Simulation summary

According to PBEsol, Co2Pt2SnSb (space group R3m) has a unit cell volume (hexagonal axes, Z = 3) of 327.5 Å³.
According to r2SCAN, BaTm2NiO5 (space group P4/mbm) has a unit cell volume (Z = 2) of 227.0 Å³ and a volume per atom of 12.61 Å³.
At the SevenNet-0 (machine-learned potential) level, LaH2F (space group P6/mmm) shows a volume of the conventional unit cell (Z = 1) of 70.53 Å³.
At the PET-OMAD-S (machine-learned potential) level, the yttrium germanide YGe2 (space group I4/mmm) shows a volume of the unit cell (Z = 2) of 131.6 Å³.
At the PBE level, Li3Ag3NAs (space group P3m1) shows a cell volume (Z = 1) of 122.8 Å³ and a volume per atom of 15.35 Å³.
At the r2SCAN level, intermetallic Nb3Fe8Pt (space group R3m) shows a cell volume V (hexagonal axes, 36 atoms) of 480.2 Å³.
At the r2SCAN level, intermetallic TiCo7 (space group P-6m2) (remark: doubtful) shows a volume of the conventional unit cell (Z = 1) of 89.04 Å³.
At the PBEsol level, the zirconium titanium silicide ZrTi2Si6 (space group C222) shows a unit cell volume of 264.4 Å³ and a number of atoms in the cell of 18.
According to PET-OMat-S (machine-learned potential), NiAgCu2Al6 (space group Cm) has a unit cell volume (20 atoms) of 305.8 Å³.
According to HSE06, the gallium indium nitride Ga2In3N5 (space group I4/mmm) has a volume of the conventional unit cell of 227.9 Å³, a number of atoms in the cell of 20 and a volume per atom of 11.39 Å³.
According to PBEsol, Ga2AlP2As (space group Cm) has a volume of the conventional unit cell (24 atoms) of 504.7 Å³ and a volume per atom of 21.03 Å³.
According to SevenNet-l3i5 (machine-learned potential), the hafnium nickel silicide HfNi2Si3 (space group P-4m2) has a conventional cell volume (6 atoms) of 89.25 Å³ and a volume per atom of 14.88 Å³.
According to PET-OMat-S+D3(BJ) (machine-learned potential), MgSiS3 (space group R-3) has a conventional cell volume (hexagonal axes, 30 atoms) of 521.9 Å³.
According to r2SCAN, brucite-type Co(OH)2 has a unit cell volume of 40.00 Å³ and a number of atoms in the cell of 5.
According to rigid-ion Morse (force field), the calcium titanium oxide CaTiO3 (space group Cmcm) has a cell volume V of 450.5 Å³ and a number of atoms in the cell of 40.
According to HSE06+D3, γ-In2S3 has a volume of the unit cell of 108.6 Å³ and a number of atoms in the cell of 5.
According to r²SCANh, willemite (Zn2SiO4) has a unit cell volume (hexagonal axes) of 1555 Å³ and a number of formula units Z of 18.
According to r²SCAN+D3(BJ), C7H5F2NO (space group P2_1) has a unit cell volume of 312.7 Å³ and a number of atoms in the cell of 32.
At the PET-MAD-S 1.6 (machine-learned potential) level, the lead carbide PbC (space group P-6m2) shows a unit-cell volume (Z = 1) of 34.02 Å³.
At the MACE-MPA-0 (machine-learned potential) level, HfZrRuSi2 (space group C2/m) shows a volume of the conventional unit cell of 335.2 Å³, a number of atoms in the cell of 20 and a volume per atom of 16.76 Å³.
According to r2SCAN, the scandium gallium oxide Sc3GaO6 (space group R3) has a conventional cell volume (hexagonal axes) of 337.3 Å³ and a number of formula units Z of 3.
At the SevenNet-l3i5 (machine-learned potential) level, zinc-blende CdO shows a conventional cell volume of 137.1 Å³ and a number of atoms in the cell of 8.
At the r2SCAN level, CaZnSbH (space group P4/nmm) shows a cell volume V (Z = 2) of 154.8 Å³.
At the PBEsol level, the titanium nickel silicide TiNiSi4 (space group R-3m) shows a conventional cell volume (hexagonal axes) of 260.0 Å³, a number of formula units Z of 3 and a volume per atom of 14.44 Å³.